DFT results

| crystal | symmetry | case | functional | calculated energy gap [eV] |
|---|---|---|---|---|
| (BixLa1−x)2S3 (x = 0.979) | #62 | disordered solid solution | DFT-HSE06 | 2.01 |